First-principles data

[r²SCAN] Ba4MnCuSi6 (Fmm2) (remark: not the ground state): mean separation ⟨d⟩ between manganese and its 3 closest neighbors = 2.494 Å